First-principles data

HfZnGe2 (P4/nmm) by r2SCAN => interband part of Im ε(ω) at a photon energy of 0.5 eV 76, interband part of Im ε(ω) at a photon energy of 0.75 eV 43, interband part of Im ε(ω) at a photon energy of 1 eV 29, interband part of Im ε(ω) at a photon energy of 1.25 eV 27, interband part of Im ε(ω) at a photon energy of 1.5 eV 29, interband part of Im ε(ω) at a photon energy of 2 eV 26
Sc3Pd3Ge2Si (P-62m) by r2SCAN => interband part of Im ε(ω) at a photon energy of 3 eV 13, interband part of Im ε(ω) at a photon energy of 5 eV 8.4